Computed values

AsB4PSb2 [Pmm2, orthorhombic]; DFT-r2SCAN; unit cell volume (8 atoms): 122.3 Å³
ilmenite CoO3Ti; DFT-PBEsol; unit cell volume (hexagonal axes, Z = 6): 297.2 Å³
IrRu3 [Imm2]; SevenNet-0 (machine-learned potential); unit cell volume (8 atoms): 112.6 Å³
MoS4W [Cmmm, orthorhombic]; PET-MAD-S 1.6 (machine-learned potential); unit cell volume: 217.1 Å³; number of atoms in the cell: 12
Al2NiOs [P4/mmm, tetragonal]; DFT-PBEsol; unit cell volume: 50.68 Å³; number of atoms in the cell: 4
In4MgPd3 [Im-3m, cubic]; r2SCAN+rVV10; unit cell volume (16 atoms): 288.6 Å³
O4TaY [P4/nbm, tetragonal]; DFT-PBEsol; unit cell volume: 142.9 Å³; number of atoms in the cell: 12
Al3N4Y [Cm, monoclinic]; DFT-PBEsol; unit cell volume: 194.7 Å³; number of formula units Z: 2; volume per atom: 12.17 Å³
Ga4S2Se3 [C2/m, monoclinic]; MACE-MPA-0 (machine-learned potential); unit cell volume: 388.2 Å³; number of atoms in the cell: 18
HfSn3O8 [Cmmm]; MACE-MPA-0+D3(BJ) (machine-learned potential); unit cell volume (24 atoms): 297.5 Å³
BaCaSr2Te4 [P2/m, monoclinic]; rMS-RPBEl; unit cell volume: 315.8 Å³; number of formula units Z: 1
NbPtRhZn [I-4m2, tetragonal]; DFT-r2SCAN; unit cell volume: 119.1 Å³; number of atoms in the cell: 8; volume per atom: 14.89 Å³